Computed values

Compound & Space group & Theory & Remark & Total magnetic moment [μB per formula unit] \\
\hline
MnRhCoAl & No. 215 & PBEsol+SOC & another spin order may be lower & 4.30 \\